Calculated properties

crystal  space group  system  functional  remark  result
hexagonal FrScSe2 (francium scandium selenide)  P63/mmc  -  SG4  -  min. optical phonon freq. at Γ (imag. as negative) 36.40 cm-1; ⟨ε∞⟩ 7.289; directionally averaged long-wavelength refractive index 2.700; optical birefringence (extraordinary minus ordinary) -0.216
trigonal RuTiCN  P-3m1  -  GGA-PBEsol  -  min. optical phonon freq. at Γ (imag. as negative) -103.4 cm-1
trigonal GaIn3B2P6  P3m1  at the lattice parameters of In3GaB2As6  PET-OMat-S+D3(BJ) (machine-learned potential)  -  min. optical phonon freq. at Γ (imag. as negative) 35.79 cm-1
trigonal MgCd3Zn2Se6 (magnesium cadmium zinc selenide)  P3m1  under biaxial strain of +2.4% in the (11-20) plane, other dimensions fixed  HSE06  -  min. optical phonon freq. at Γ (imag. as negative) 25.61 cm-1
tetragonal Sr2ZnGa3Al4 intermetallic  P-4m2  -  PET-OMAD-S (machine-learned potential)  -  min. optical phonon freq. at Γ (imag. as negative) 35.92 cm-1
tetragonal CuAgPS4  I-4  under biaxial strain of -4.5% in the (001) plane, other dimensions fixed  GGA-PBEsol  -  min. optical phonon freq. at Γ (imag. as negative) 64.44 cm-1
monoclinic SiO2  C2  (010) biaxial strain, ε = -2.4%  r²SCAN  -  min. optical phonon freq. at Γ (imag. as negative) 40.14 cm-1
cubic MgO2 (magnesium oxide)  Pa-3  (001) biaxial strain, ε = -1.5%  r²SCAN  -  min. optical phonon freq. at Γ (imag. as negative) 222.8 cm-1
rock-salt InAs  Fm-3m  -4.5% uniaxial strain along [110], other dimensions held  GGA-PBEsol  -  min. optical phonon freq. at Γ (imag. as negative) 111.3 cm-1
CaAlSi  P4/nmm  -  GGA-PBEsol  -  min. optical phonon freq. at Γ (imag. as negative) 142.9 cm-1; ρph(300 K) in the ab plane 19.26 micro-ohm cm; phonon-limited resistivity along the c axis at 300 K 39.63 micro-ohm cm; dimensionless electron–phonon coupling λel-ph 0.412; electronic MFP λe (T = 300 K) 6.284 nm
cubic Mn2CoAl intermetallic  F-43m  uniaxial strain ∥ [001]: -0.5%  GGA-PBEsol  doubtful  min. optical phonon freq. at Γ (imag. as negative) 257.8 cm-1
tetragonal Ga4NP2As  I-42m  +3.6% shear deformation between [110] and [001]  PET-OMAD-S+D3(BJ) (machine-learned potential)  -  min. optical phonon freq. at Γ (imag. as negative) 91.98 cm-1
CdSiP2  I-42d  +1.5% uniaxial strain along [100], other dimensions held  HSE06  -  min. optical phonon freq. at Γ (imag. as negative) 71.42 cm-1
rhombohedral Ga5InBP7  R3m  -  r²SCAN  -  min. optical phonon freq. at Γ (imag. as negative) 43.60 cm-1
FeB-type TiSi  -  (100) biaxial strain, ε = +1.6%  GGA-PBEsol  -  min. optical phonon freq. at Γ (imag. as negative) 166.8 cm-1
hexagonal MgBaPH  P63mc  (0001) biaxial strain, ε = -2%  HSE06  -  min. optical phonon freq. at Γ (imag. as negative) 68.39 cm-1
tetragonal Hf2LiIn intermetallic  P4/mmm  -  HSE06  -  min. optical phonon freq. at Γ (imag. as negative) 89.91 cm-1
MgZnHfTiN4  P2/m  +2.4% biaxial strain in the (001) plane  GGA-PBEsol  -  min. optical phonon freq. at Γ (imag. as negative) -228.3 cm-1
tetragonal Lu2CrO6 (lutetium chromium oxide)  I-42m  -  GGA-PBEsol  -  min. optical phonon freq. at Γ (imag. as negative) 73.69 cm-1
monoclinic Be2Pb2BiSb3 (beryllium lead bismuth antimonide)  C2  -  MACE-MPA-0 (machine-learned potential)  -  min. optical phonon freq. at Γ (imag. as negative) 41.12 cm-1
trigonal Li2SnF6 (lithium tin fluoride)  P-31m  -  GGA-PBEsol  -  min. optical phonon freq. at Γ (imag. as negative) 166.3 cm-1; lattice thermal conductivity (κxx + κyy + κzz)/3 at 300 K 3.625 W/mK; lattice thermal conductivity in the c direction at 300 K 4.480 W/mK; κl,avg (300 K, no isotope scattering) 3.638 W/mK
orthorhombic KAuS (potassium gold sulfide)  Pnma  -  HSE06  -  min. optical phonon freq. at Γ (imag. as negative) 20.09 cm-1
tetragonal Y3Au2Ge (yttrium gold germanide)  P4/mmm  -  GGA-PBEsol  -  min. optical phonon freq. at Γ (imag. as negative) 38.57 cm-1; ρph(300 K) in the ab plane 54.75 micro-ohm cm; phonon-limited resistivity along the c axis at 300 K 83.95 micro-ohm cm; dimensionless electron–phonon coupling λel-ph 0.811; electronic MFP λe (T = 300 K) 3.023 nm
cubic ZnPd2Cu intermetallic  Fm-3m  (110) biaxial strain, ε = +1.6%  HSE03  -  min. optical phonon freq. at Γ (imag. as negative) 141.6 cm-1
tetragonal Ga2S2Te  I41md  uniaxial strain ∥ [100]: +3%  GGA-PBEsol  -  min. optical phonon freq. at Γ (imag. as negative) 43.88 cm-1; ⟨ε∞⟩ 6.731; directionally averaged long-wavelength refractive index 2.595
TaPt5  Cmmm  at 2 GPa  GGA-PBEsol  -  min. optical phonon freq. at Γ (imag. as negative) 98.13 cm-1
rhombohedral GeBi2Te4  R-3m  at the lattice parameters of SnBi2Te4  rVV10  -  min. optical phonon freq. at Γ (imag. as negative) -39.56 cm-1
cubic Sc2AlIn intermetallic  Fm-3m  -  LDA  -  min. optical phonon freq. at Γ (imag. as negative) 177.5 cm-1
tetragonal LaSc2Ga3 intermetallic  P4/mmm  (001) biaxial strain, ε = +0.8%  PET-OMAD-S (machine-learned potential)  -  min. optical phonon freq. at Γ (imag. as negative) 78.99 cm-1
TiIrPtCo  Pmmm  -  r²SCAN  -  min. optical phonon freq. at Γ (imag. as negative) 116.8 cm-1
1T-HfTe2  -  under 1 GPa pressure  LDA  -  min. optical phonon freq. at Γ (imag. as negative) 107.6 cm-1
chalcopyrite SnCdP2  -  +3% shear deformation between [110] and [001]  HSE06  -  min. optical phonon freq. at Γ (imag. as negative) 62.34 cm-1